DFT results

NiCu2Au (Pmmm)
functional: r²SCAN
volume: 12.7 Å³/atom

La-Mg-In compound LaMg4In15 (P4/mmm, tetragonal)
functional: r²SCAN
volume: 24.8 Å³/atom

Sn2AsSe (R-3m, rhombohedral)
functional: r2SCAN+rVV10
volume: 24.8 Å³/atom

ZrGe3 (zirconium germanide) (Cmcm, orthorhombic)
functional: r²SCAN
volume: 18.4 Å³/atom

yttrium disulfide (C2/m, monoclinic)
functional: r²SCAN
volume: 23.0 Å³/atom

CaVCrB6 (calcium vanadium chromium boride) (Imm2, orthorhombic), (001) in-plane biaxial strain of -1.6%
functional: PBEsol
volume: 9.0 Å³/atom

BaMnCoP2 (barium manganese cobalt phosphide) (I-4m2, tetragonal)
functional: LDA
volume: 17.0 Å³/atom

HoCoFeCl7 (holmium cobalt iron chloride) (P-1, triclinic)
functional: r2SCAN+U+rVV10
volume: 22.2 Å³/atom